Simulation summary

SiGe₂ in Pnnm by HSE12s -> unit cell volume 108.0 Å³, number of atoms in the cell 6